Computed values

## Co2Pt3Ni4 (C2/m)
PBEsol+DMFT results
Sommerfeld coefficient γ: 151.11 mJ/(mol K²)

## I₆LiTlV (C2, #5)
r2SCAN+U+rVV10 results
E above hull: 95 meV/atom
density of states at the Fermi level: 0.52 per eV per atom
bare Sommerfeld coefficient: 11.07 mJ/(mol K²)
mass density: 5.37 g cm⁻³
spin-orbit-corrected formation energy per atom: -0.621 eV/atom

## K₄Sb₃ (Cmcm, #63)
r2SCAN+rVV10 results
E above hull: 11 meV/atom
cohesive energy Ec: 2.28 eV/atom
density of states at the Fermi level: 0.24 per eV per atom
bare Sommerfeld coefficient: 4.06 mJ/(mol K²)
mass density: 3.15 g cm⁻³
spin-orbit-corrected formation energy per atom: -0.563 eV/atom

## NbSeS (P3m1), 2 + 2 superlattice
PBEsol+DMFT results
Sommerfeld coefficient γ: 5.301 mJ/(mol K²)

## ScMg4Au5 (P4/mmm)
r²SCAN results
E above hull: 11 meV/atom
cohesive energy Ec: 3.47 eV/atom
density of states at the Fermi level: 0.35 per eV per atom
bare Sommerfeld coefficient: 8.2 mJ/(mol K²)
mass density: 10.45 g cm⁻³
spin-orbit-corrected formation energy per atom: -0.679 eV/atom

## Co₃Mo (Pmmn, #59)
PBEsol+DMFT results
Sommerfeld coefficient γ: 24.124 mJ/(mol K²)

## nevskite (BiSe) (P3̄m1, #164)
r2SCAN+rVV10 results
E above hull: 5 meV/atom
cohesive energy Ec: 2.98 eV/atom
density of states at the Fermi level: 0.06 per eV per atom
bare Sommerfeld coefficient: 0.26 mJ/(mol K²)
mass density: 7.96 g cm⁻³
spin-orbit-corrected formation energy per atom: -0.289 eV/atom
lab value: density 8.4 g/cm³ (hexagonal), formation enthalpy -44 kJ/mol, or -0.228 eV/atom (298.15 K, solution calorimetry)

## Ba2Pd3Ga (Cmcm)
r²SCAN results
E above hull: 83 meV/atom
cohesive energy Ec: 3.80 eV/atom
density of states at the Fermi level: 0.36 per eV per atom
bare Sommerfeld coefficient: 5.04 mJ/(mol K²)
mass density: 6.99 g cm⁻³

## AuIrS₂ (R3̄m, #166)
r²SCAN results
phonon entropy at 50 K: 18.4 J/(mol K)
phonon entropy at 100 K: 43.6 J/(mol K)
phonon entropy at 200 K: 86.0 J/(mol K)
phonon entropy at 298 K: 118.8 J/(mol K)
phonon entropy at 600 K: 183.2 J/(mol K)
phonon entropy at 1000 K: 233.2 J/(mol K)

## amorphous Zn40Sn23Al21In16 oxide
r2SCAN+rVV10 results
remark: a learned potential made the glass
phonon contribution to the entropy at 300 K: 2.41 k_B per atom
zero-point vibrational energy: 68.0 meV/atom

## AgBa₂Ge₃Zn₄ (P4̄m2, #115)
r²SCAN results
E above hull: 28 meV/atom
cohesive energy Ec: 2.84 eV/atom
density of states at the Fermi level: 0.33 per eV per atom
bare Sommerfeld coefficient: 7.7 mJ/(mol K²)
mass density: 6.56 g cm⁻³

## B₃₆CMg₃Si₉ (R3m, #160)
r²SCAN results
phonon entropy at 50 K: 20 J/(mol K)
phonon entropy at 100 K: 78 J/(mol K)
phonon entropy at 200 K: 250 J/(mol K)
phonon entropy at 298 K: 461 J/(mol K)
phonon entropy at 600 K: 1049 J/(mol K)
phonon entropy at 1000 K: 1597 J/(mol K)

## In₂SSn (I4̄2d, #122)
r2SCAN+rVV10 results
E above hull: 80 meV/atom
cohesive energy Ec: 3.24 eV/atom
density of states at the Fermi level: 0.003 per eV per atom
bare Sommerfeld coefficient: 0.024 mJ/(mol K²)
mass density: 5.17 g cm⁻³
spin-orbit-corrected formation energy per atom: -0.286 eV/atom

## AgMg₅Y (Cmcm, #63)
r²SCAN results
E above hull: 1 meV/atom
cohesive energy Ec: 2.36 eV/atom
density of states at the Fermi level: 0.40 per eV per atom
bare Sommerfeld coefficient: 6.58 mJ/(mol K²)
mass density: 3.31 g cm⁻³

## BaRu2O6 (Pbam), (100) surface, 6.0 Å film
PBEsol+DMFT results
Sommerfeld coefficient γ: 19.971 mJ/(mol K²)

## NV₃Zn (Cmcm, #63)
r²SCAN results
E above hull: 73 meV/atom
cohesive energy Ec: 4.70 eV/atom
density of states at the Fermi level: 0.40 per eV per atom
bare Sommerfeld coefficient: 4.70 mJ/(mol K²)
mass density: 6.56 g cm⁻³